| Compound | Space group | Theory | Result |
|---|---|---|---|
| BeThAs2 | P21/c | DFT (r2SCAN) | volume of the conventional unit cell 345.0 Å³; number of atoms in the cell 16 |
| SnSi3 | R3m | GFN1-xTB (tight binding) | unit cell volume (hexagonal axes) 289.4 Å³; number of formula units Z 3 |